{"compound": "Fr3HI2", "space_group": "P-3m1", "method": "r²SCAN+rVV10", "electron mass (in the ab plane) [m_e]": 0.46, "electron mass (along c) [m_e]": 0.49}
{"compound": "TaOI2Br", "space_group": "C2/m, monoclinic", "method": "r²SCAN+rVV10", "electron mass (at 7° from the normal to the bc plane) [m_e]": 3.5, "electron mass (at 7° from c) [m_e]": 5.5, "electron mass (along b) [m_e]": 7.1}
{"compound": "CrAcSrO4", "space_group": "I4mm, tetragonal", "method": "r²SCAN+U", "electron mass (in the ab plane) [m_e]": 0.51, "electron mass (along c) [m_e]": 0.87}
{"compound": "PbNpP2O8", "space_group": "R-3, rhombohedral", "method": "DFT (r2SCAN)", "electron mass (in the ab plane) [m_e]": 36, "electron mass (along c) [m_e]": 10}
{"compound": "C9H15N9OZn", "space_group": "Cc", "method": "r²SCAN+rVV10", "electron mass (along b) [m_e]": 8.8, "electron mass (at 10° from a) [m_e]": 9.5}
{"compound": "Mn2Na2OSe2", "space_group": "I4/mmm, tetragonal", "method": "DFT (r2SCAN)", "electron mass (in the ab plane) [m_e]": 0.92, "electron mass (along c) [m_e]": 4.6}
{"compound": "K2Mn2CrO6", "space_group": "C2", "method": "r²SCAN+U", "electron mass (at 12° from [10−1]) [m_e]": 2.7, "electron mass (along [101]) [m_e]": 14, "electron mass (along b) [m_e]": 34}
{"compound": "Np2CuLiO2Te2", "space_group": "P-4m2, tetragonal", "method": "DFT (r2SCAN)", "electron mass (in the ab plane) [m_e]": 2.7, "electron mass (along c) [m_e]": 3.1}
{"compound": "Li4I3Br", "space_group": "Pmn21", "method": "r²SCAN+rVV10", "electron mass (along c) [m_e]": 0.37, "electron mass (along b) [m_e]": 0.38, "electron mass (along a) [m_e]": 0.38}
{"compound": "Rb6Cu2O5", "space_group": "Cm", "method": "DFT (r2SCAN)", "electron mass (at 11° from [101]) [m_e]": 5.7, "electron mass (at 9° from [10−1]) [m_e]": 22, "electron mass (along b) [m_e]": 34}
{"compound": "NpY2PbO8", "space_group": "Cmmm, orthorhombic", "method": "DFT (r2SCAN)", "electron mass (along a) [m_e]": 0.87, "electron mass (along c) [m_e]": 1.2, "electron mass (along b) [m_e]": 3.7}
{"compound": "ilmenite-type zinc metasilicate", "space_group": "R-3, rhombohedral", "method": "DFT (r2SCAN)", "electron mass (in the ab plane) [m_e]": 0.40, "electron mass (along c) [m_e]": 0.32}
{"compound": "C26H22N6", "space_group": "P-1, triclinic", "method": "r²SCAN+rVV10", "electron mass (at 12° from a) [m_e]": 4.5, "electron mass (at 24° from [01−1]) [m_e]": 22, "electron mass (at 7° from [111]) [m_e]": 48}
{"compound": "ScInO3", "space_group": "R-3", "method": "DFT (r2SCAN)", "electron mass (in the ab plane) [m_e]": 0.52, "electron mass (along c) [m_e]": 0.41}
{"compound": "PdAg2F7", "space_group": "C2/c, monoclinic", "method": "DFT (r2SCAN)", "electron mass (at 6° from c) [m_e]": 2.2, "electron mass (along b) [m_e]": 9.2, "electron mass (at 6° from the normal to the bc plane) [m_e]": 14}
{"compound": "InAsO3", "space_group": "R3m, rhombohedral", "method": "DFT (r2SCAN)", "electron mass (in the ab plane) [m_e]": 0.45, "electron mass (along c) [m_e]": 0.62}